Calculated properties

Mg2CuIn2 (Ibam, no. 72) by r²SCAN -> reflectance (450 nm) 84 %, reflectance (550 nm) 85 %, reflectance (633 nm) 85 %, reflectance (650 nm) 84 %
Pd3Pt2Au4 (C2/m) by r²SCAN -> mean interband ε2 from 800 to 2500 nm 47
La2PtGe3 (Pmm2, no. 25) by r²SCAN -> elastic constant (C11) 126 GPa, elastic constant (C13) 48.4 GPa, elastic constant (C33) 185 GPa
Bi12TiO20 (I23, no. 197), F_O, 8c position, (x, y, z) = (0.19, 0.19, 0.19), growth chemical potentials minimizing the defect's E_form by r2SCAN with HSE06 band edges -> formation energy with Fermi level in mid gap -0.13 eV
InGa2SnO6 (Pnnm, no. 58) by r²SCAN -> bulk modulus 184 GPa
AgZrSi2O7 (C2, no. 5) by r²SCAN -> nearest neighbours (Si–O) 1.61 Å, nearest neighbours (Zr–O) 2.01 Å, nearest neighbours (Ag–O) 2.21 Å
BiSc2NbO8 (Cmmm, no. 65) by r2SCAN shifted to the HSE06 gap -> calculated onset above band gap 0.64 eV, onset of direct absorption at 10 per μm 3.89 eV, direct absorption at 589 nm 0.064 per μm, efficiency of an ideal solar cell 0.5 μm thick by direct absorption 10.0 %
ThTcAsN (P4/nmm, no. 129) by r²SCAN -> interband ε2 (3 eV) 9.8, interband ε2 (5 eV) 12
orthorhombic strontium bismuth tantalate (100)/Ruddlesden-Popper Ca3Ti2O7(100) heterostructure by r2SCAN+rVV10 with HSE06 band edges -> valence offset (film less substrate) -0.07 eV, conduction offset (film less substrate) -0.36 eV
GaAlO2 (R-3m), +2.4% uniaxial strain along [1-100] by rev-vdW-DF2 -> density of states within about 0.2 eV of the Fermi level 0.049 states/eV per atom, energy relative to the unstrained cell 5.265 meV/atom, uniaxial stress, positive in tension 6.318 GPa
Ca5Cu2 (C2/c, no. 15) by r²SCAN -> elastic constant (C44) 16.4 GPa, elastic constant (C55) 16.3 GPa, elastic constant (C66) 5.3 GPa, elastic constant (C15) -0.8 GPa, elastic constant (C25) -0.9 GPa, elastic constant (C35) -0.3 GPa
CuScSnS3 (Pnma, no. 62) by r²SCAN -> electrons per atom (filled shells, S 3p) 4.8, band centre from the valence band top (filled shells, S 3p) -3.24 eV
YTi2Pt2In3 (Amm2, no. 38) by r²SCAN -> permittivity at 633 nm (ε1) 0.41, permittivity at 633 nm (ε2) 26
Li2AgBiS4 (I-42m, no. 121) by GGA-PBEsol (remark: without LO-TO splitting) -> highest zone-center phonon 399 cm-1
HfZrIr (Pnma) by r²SCAN -> colour CIELAB (L*) 75, colour CIELAB (a*) -1, colour CIELAB (b*) 6, colour CIELAB (C*) 6
Ca4PbPo5 (I4/mmm) by r2SCAN+rVV10 -> electron density of states mass 0.64 m_e, effective density of conduction states at 300 K 1.3e+19 per cm³, distance to the next conduction band 0.55 eV, hole mass 0.20 m_e, hole density of states mass 0.80 m_e, effective density of valence states at 300 K 1.8e+19 per cm³
La4Pd12Zn (Im-3m, no. 229) by r²SCAN -> electrons per atom (filled shells, Zn 3d) 10, band centre from the Fermi level (filled shells, Zn 3d) -7.29 eV
EuFCl (P4/nmm, no. 129), Br_Cl, 1-in-8 replacement by GGA-PBEsol -> lattice constant a 4.034 Å, lattice constant c 6.954 Å, mean distance from the doped site to its 13 nearest neighbours 3.245 Å, change in volume per atom 1.343 %
Ca2TiNbO6 (P21/m, no. 11) by r2SCAN+U -> rms displacement along one axis at 298 K (Ca) 0.084 Å, rms displacement along one axis at 298 K (Ti) 0.061 Å, rms displacement along one axis at 298 K (Nb) 0.057 Å, rms displacement along one axis at 298 K (O) 0.080 Å
cubic gallium antimonide (110)/tetragonal silver indium selenide (110) heterostructure by HSE06 (remark: not checked against measurements) -> valence offset (film less substrate) 1.15 eV, conduction offset (film less substrate) 0.91 eV
Sr2RhAl3 (P63/mmc, no. 194) by r²SCAN -> field gradient Vzz (Sr) 4.71 ×10²¹ V/m², field gradient's asymmetry (Sr) 0.00, quadrupole coupling size (Sr) 34.7 MHz, highest NQR line (Sr) 5.79 MHz, field gradient Vzz (Rh) -3.36 ×10²¹ V/m², field gradient's asymmetry (Rh) 0.00
Sr4Nb2O9 (P63/m, no. 176), H_i, at the chemical potential limit most favorable to the defect by r2SCAN with HSE06 band edges -> formation energy with Fermi level at valence band top (charge +1) -2.22 eV, formation energy with Fermi level at valence band top (charge 0) 1.83 eV, formation energy with Fermi level at valence band top (charge -1) 5.11 eV
HfTe (Pnma, no. 62) by LDA (VWN) -> calculated band gap 0.00 eV
gadolinium tantalate (Cmc21, no. 36) by r²SCAN (remark: has imaginary modes) -> most imaginary phonon frequency -83 cm-1, highest phonon frequency 939 cm-1, highest longitudinal phonon frequency at gamma 906 cm-1